DFT results

## CaB$_2$C$_2$ in I4/mcm
PET-OMat-S (machine-learned potential) results
cell volume: 214.0 Å³
number of atoms in the cell: 20
volume per atom: 10.70 Å³

## CoNi$_3$GeSi$_3$ in R3
r2SCAN results
cell volume V (hexagonal axes): 270.8 Å³
number of formula units Z: 3
volume per atom: 11.28 Å³

## Sn$_6$Ge$_5$Si$_5$ in P3m1
GFN1-xTB (tight binding) results
unit cell volume (16 atoms): 421.6 Å³

## β′-CuZn
PBE results
cell volume (Z = 1): 25.91 Å³

## MnCoC$_2$ in Pm
MS-B86bl results
volume of the conventional unit cell (Z = 1): 33.20 Å³

## Tl2Ag2TeS in P21/m
r2SCAN results
cell volume: 306.8 Å³
number of formula units Z: 2

## AlAg in P4/mmm
EAM (force field) results
volume of the conventional unit cell (2 atoms): 33.48 Å³
volume per atom: 16.74 Å³

## YSi$_2$TaO$_8$ in I$\bar{4}$m2
LDA results
unit-cell volume (24 atoms): 258.8 Å³

## Ga4NP3 in P3m1
MACE-MPA-0 (machine-learned potential) results
cell volume V (Z = 1): 148.6 Å³
volume per atom: 18.57 Å³

## SiC in R$\bar{3}$m
PET-OMat-S (machine-learned potential) results
cell volume (hexagonal axes, Z = 6): 133.4 Å³

## PbCu$_2$F$_6$ in C2
r2SCAN results
unit cell volume: 254.2 Å³
number of formula units Z: 2
volume per atom: 14.12 Å³

## AlP$_2$N$_3$ in C2/m
rev-vdW-DF2 results
unit cell volume: 293.9 Å³
number of formula units Z: 4

## Ga7AlSe8 in P3m1
vdW-DF2 results
unit cell volume: 448.8 Å³
number of formula units Z: 1
volume per atom: 28.05 Å³

## Zn$_2$GeO$_4$ in R$\bar{3}$
SevenNet-l3i5 (machine-learned potential) results
cell volume (hexagonal axes): 1752 Å³
number of formula units Z: 18

## Sc2O2Te in C2/c
r2SCAN+rVV10 results
cell volume (Z = 4): 333.2 Å³

## Chevrel phase CaMo$_6$Se$_8$
r2SCAN+rVV10 results
unit-cell volume (hexagonal axes): 932.0 Å³
number of atoms in the cell: 45